Calculated properties

Within HSE, C14H15Cl2HgN3 [No. 2] is found to have a computed smallest direct gap of 2.52 eV, a computed band-gap energy (incl. SOC) of 2.48 eV and a computed smallest same-k valence-to-conduction gap with SOC of 2.52 eV. C12H11F3N6 [No. 2] was studied in r2SCAN+rVV10, where its formation energy from the elements equals -0.2 eV atom⁻¹. Within GGA-PBEsol, Ca2Au3 [No. 164] is found to have a resistivity–mean free path product in the basal plane of 20.71 10⁻¹⁶ Ω m², a ρ_0λ along c of 16.70 10⁻¹⁶ Ω m², a polycrystalline Poisson's ratio ν (Hill average) of 0.414, a longitudinal wave velocity of the polycrystalline aggregate of 2.677 km/s, a transverse wave speed c_T in a polycrystalline solid of 1.028 km/s and a Θ_D (elastic) of 119.9 K. RbMgP [No. 129] was studied in r2SCAN+rVV10, where its largest phonon frequency in the Brillouin zone equals 361 cm-1, its highest LO phonon frequency at Γ equals 361 cm-1, its ⟨ω_ph⟩ equals 182 cm-1, its first-moment Debye temperature equals 349 K, its largest gap in the phonon spectrum equals 0 cm-1 and its energy of zero-point lattice vibrations equals 33.8 meV per atom. C20H14F4N4O2 [No. 2] was studied in r2SCAN with spin–orbit coupling, where its valence-band spin splitting Δ_v equals 0.00 meV, its spin-splitting parameter α of the valence band equals 0.00 eV Å, its conduction-band spin splitting Δ_c equals 0.00 meV and its conduction band spin splitting parameter α_c equals 0.00 eV Å. NbGe2 (11-21) [No. 180] was studied in r²SCAN, where its γ_surf equals 1.5 J/m^2. Zr2PbB [No. 166] (using the Zr2GaB cell parameters) was studied in TASK (remark: doubtful), where its average Fermi velocity equals 5.882 10⁵ m/s. Within r2SCAN+D3(BJ), Hf2NbS5Te [No. 8] (uniaxial strain ε = -1.5% along [100]) is found to have a longest S–neighbour distance in the first coordination sphere of 2.543 Å and a mean lateral strain ε_lat of 0.258 %. Substitutional lithium on the calcium site in Ca5SeS4 [No. 12] (Wyckoff position 4i (0.4, 0, 0.6)) was studied in r2SCAN with HSE06 band edges (remark: further charges may be stable), where its (0/-1) defect level above the top of the valence band equals 0.56 eV and its (0/-1) defect level below the bottom of the conduction band equals 2.67 eV. CaMn3O6 [Cmc21] was studied in HSE, where its computed single-spin-channel band gap equals 4.75 eV. HoAgSe2 [No. 19] was studied in r²SCAN, where its static k value equals 17. Within HSE, CdIn4As4Se (11-20) [No. 160] (outermost layer CdIn4As4Se, subsurface CdIn4As4Se, from the bulk band edges) is found to have a surface electron affinity χ of 4.8 eV. Nb4Ni2C [No. 227] was studied in r²SCAN, where its average on-site IFC (Nb) equals 211 N/m, its average on-site IFC (Ni) equals 124 N/m and its average on-site IFC (C) equals 266 N/m. CaHo2S4 [No. 62] was studied in r²SCAN, where its C44 equals 20.2 GPa, its C55 equals 36.5 GPa and its C66 equals 44.1 GPa. cristobalite-like GeSe2 [No. 122] was studied in r2SCAN+rVV10, where its bulk modulus B equals 23 GPa. Within r²SCAN, K5O2Cl [No. 140] is found to have a hole eff. mass (ab plane) of 7.3 m_0.